DFT results

Task: estimate the LDA result for Li₂FeNiO₄ (I4̄m2, no. 119) (remark: other calculations of this phase find no net moment).
Answer: net moment 2.84 μB/formula unit

Task: estimate the r²SCAN result for Y₃Rh (Pnma, no. 62).
Answer: net moment 0.53 μB/formula unit

Task: estimate the r2SCANh result for BaPb₂Hf₂S₇ (Cmc2₁, no. 36).
Answer: net moment 0.00 μB/formula unit

Task: estimate the r2SCAN+rVV10 result for BaZr(BO₃)₂ (R3̄c, no. 167).
Answer: net moment 0.00 μB/formula unit

Q: What does r2SCAN+rVV10 give for Ir₂BiSb₅ (C2/m, no. 12)?
A: The net moment is 0.00 μB/formula unit.

Q: What does r²SCAN give for Mo₂Fe₃Ni (P6₃/mmc, no. 194)?
A: The net moment is 0.00 μB/formula unit.

Q: What does r²SCAN give for ThMn₂Si₂ (I4/mmm, no. 139)?
A: The net moment is 0.00 μB/formula unit.

Task: estimate the PBEsol result for B2 CoSi.
Answer: net moment 0.49 μB/formula unit